Simulation summary

crystal	space group	case	method	remark	result
orthorhombic HfV$_3$CN$_2$	Imm2, No. 44	-	MACE-MPA-0 (machine-learned potential)	-	lowest optical phonon at the zone centre (negative if imaginary) 83.82 cm⁻¹
rhombohedral PdNiO$_2$	R-3m, No. 166	ε$_{biax}$ = +1% in the (0001) plane	DFT (r2SCAN)	-	lowest optical phonon at the zone centre (negative if imaginary) 146.5 cm⁻¹
In7As2Sb5	R3m	+0.75% uniaxial strain along [11-20]	PET-MAD-S 1.6 (machine-learned potential)	-	lowest optical phonon at the zone centre (negative if imaginary) 20.77 cm⁻¹
FeSi	Pm-3m	+2% biaxial strain in the (110) plane	DFT (LDA)	-	lowest optical phonon at the zone centre (negative if imaginary) 267.1 cm⁻¹
cubic MgZrPd$_2$	Fm-3m, No. 225	-	DFT (r2SCAN)	-	lowest optical phonon at the zone centre (negative if imaginary) 88.80 cm⁻¹
cubic FeGaPb	F-43m, No. 216	-	DFT (r2SCAN)	not the ground state	lowest optical phonon at the zone centre (negative if imaginary) 117.3 cm⁻¹
3R-zinc thioindate	-	-	HSE06+D3	-	lowest optical phonon at the zone centre (negative if imaginary) 34.65 cm⁻¹
trigonal K$_2$SnH$_6$	P-3m1, No. 164	-	DFT (PBEsol)	-	lowest optical phonon at the zone centre (negative if imaginary) 102.7 cm⁻¹
orthorhombic ordered Si$_{0.5}$Ge$_{0.125}$Sn$_{0.375}$	Pmm2, No. 25	under 2 GPa	DFT (r2SCAN)	-	lowest optical phonon at the zone centre (negative if imaginary) 66.59 cm⁻¹
tetragonal ordered Ba$_2$LaAl$_{0.5}$In$_{0.5}$O	I4/mmm, No. 139	-	DFT (PBEsol)	-	lowest optical phonon at the zone centre (negative if imaginary) -45.17 cm⁻¹
orthorhombic NbB$_4$	Immm, No. 71	at the lattice parameters of CrB$_4$	PET-OMat-S (machine-learned potential)	-	lowest optical phonon at the zone centre (negative if imaginary) 433.7 cm⁻¹
tetragonal In$_2$Ga$_2$BAs$_5$	I-4m2, No. 119	-	DFT (LDA)	-	lowest optical phonon at the zone centre (negative if imaginary) 43.29 cm⁻¹
hexagonal Ti$_2$AlO	P6$_3$/mmc, No. 194	-	DFT (PBEsol)	-	lowest optical phonon at the zone centre (negative if imaginary) 109.5 cm⁻¹; resistivity from phonons at 300 K (in the basal plane) 64.28 μΩ cm; resistivity from phonons at 300 K (along c) 157.6 μΩ cm; electron-phonon coupling constant λ 0.657; electrons' mean free path at 300 K 2.552 nm
KAsO3	R-3	-	DFT (PBEsol)	-	lowest optical phonon at the zone centre (negative if imaginary) 141.5 cm⁻¹; mean electronic relative permittivity 3.358; mean lattice thermal conductivity at 300 K 6.311 W/(m K); lattice thermal conductivity across the c axis at 300 K 8.054 W/(m K); lattice thermal conductivity along the c axis at 300 K 2.824 W/(m K); mean lattice thermal conductivity at 300 K with a single isotope of each element 6.327 W/(m K)
orthorhombic NbTi$_3$Si$_4$	Pmm2, No. 25	-	DFT (PBEsol)	-	lowest optical phonon at the zone centre (negative if imaginary) 100.1 cm⁻¹
hexagonal TiPdGe	P-6m2, No. 187	-	DFT (PBEsol)	-	lowest optical phonon at the zone centre (negative if imaginary) 88.65 cm⁻¹; resistivity from phonons at 300 K (in the basal plane) 46.73 μΩ cm; resistivity from phonons at 300 K (along c) 15.24 μΩ cm; electron-phonon coupling constant λ 0.270; electrons' mean free path at 300 K 6.801 nm
tetragonal Ba$_2$PtH$_4$	I4/mmm, No. 139	-	PET-OMAD-S (machine-learned potential)	-	lowest optical phonon at the zone centre (negative if imaginary) 62.49 cm⁻¹
tetragonal ScPt$_5$P	P4/mmm, No. 123	-	HISS	-	lowest optical phonon at the zone centre (negative if imaginary) 76.68 cm⁻¹
orthorhombic Nb$_6$WAl	Cmmm, No. 65	-	DFT (PBEsol)	-	lowest optical phonon at the zone centre (negative if imaginary) 121.2 cm⁻¹; electron-phonon coupling constant λ 0.475; electrons' mean free path at 300 K 4.482 nm
orthorhombic strontium tin oxide	Imma, No. 74	-	DFT (PBEsol)	-	lowest optical phonon at the zone centre (negative if imaginary) 79.06 cm⁻¹; mean electronic relative permittivity 4.469; long-wavelength refractive index (mean over directions) 2.114
orthorhombic In$_4$Sb$_3$Se	Pmm2, No. 25	-	DFT (r2SCAN)	-	lowest optical phonon at the zone centre (negative if imaginary) 19.14 cm⁻¹
LaScCu2	P4/mmm	on the lattice of LaScZn2	BEEF-vdW	-	lowest optical phonon at the zone centre (negative if imaginary) 89.58 cm⁻¹
rhombohedral NaAgF$_2$	R-3m, No. 166	-	DFT (r2SCAN)	-	lowest optical phonon at the zone centre (negative if imaginary) 83.46 cm⁻¹; mean electronic relative permittivity 3.005; long-wavelength refractive index (mean over directions) 1.734; birefringence (extraordinary less ordinary index) -0.195
Pb3CdS2Se2	R3m	-4.5% uniaxial strain along [11-20]	hybrid DFT (HSE06)	-	lowest optical phonon at the zone centre (negative if imaginary) 32.08 cm⁻¹